Calculations on Feᵢ in α-aluminum fluoride with HSE06 yield a trap level E_t − E_v (−1/−3) of 10.39 eV and a trap depth E_c − E_t (−1/−3) of 0.13 eV.

With r²SCAN with HSE06 band edges, we obtain for F_{O} in SrCa₅O₆ in C2/m, #12 (site 8j at 0.24 0.33 0.75) a trap level E_t − E_v (+1/0) of 5.16 eV and a trap depth E_c − E_t (+1/0) of 0.03 eV.

Calculations on v_{S} in BiIn₂GaS₆ in P2₁/m, #11 (site 2e at 0.01 0.25 0.78) with DD-RSH-CAM (remark: further charges may be stable) yield a trap level E_t − E_v (+2/0) of 1.67 eV, a trap depth E_c − E_t (+2/0) of 1.33 eV, a trap level E_t − E_v (0/−2) of 2.22 eV and a trap depth E_c − E_t (0/−2) of 0.78 eV.

With HSE06, we obtain for Biᵢ in Bi₁₂GeO₂₀ in I23, #197 (remark: further charges may be stable) a trap level E_t − E_v (+3/+2) of 2.92 eV and a trap depth E_c − E_t (+3/+2) of 0.71 eV.

With HSE06, we obtain for v_{O} in scheelite lutetium niobate (remark: further charges may be stable) a trap level E_t − E_v (+2/+1) of 3.32 eV, a trap depth E_c − E_t (+2/+1) of 2.03 eV, a trap level E_t − E_v (+1/0) of 4.09 eV and a trap depth E_c − E_t (+1/0) of 1.26 eV.

With HSE06, we obtain for Hᵢ in GaTeCl in Pnnm, #58 a trap level E_t − E_v (+1/−1) of 1.86 eV and a trap depth E_c − E_t (+1/−1) of 1.17 eV.

With HSE06, we obtain for Cr_{Zn} in zinc cyanamide (ZnCN₂) in I4̄2d, #122 a trap level E_t − E_v (+1/0) of 1.83 eV, a trap depth E_c − E_t (+1/0) of 3.09 eV, a trap level E_t − E_v (0/−1) of 3.99 eV, a trap depth E_c − E_t (0/−1) of 0.93 eV, a trap level E_t − E_v (−1/−2) of 4.71 eV and a trap depth E_c − E_t (−1/−2) of 0.21 eV.

With HSE06, we obtain for Sb_{Se} in barium diselenide (BaSe₂) in C2/c, #15 (remark: further charges may be stable) a trap level E_t − E_v (+1/−1) of 0.84 eV and a trap depth E_c − E_t (+1/−1) of 0.80 eV.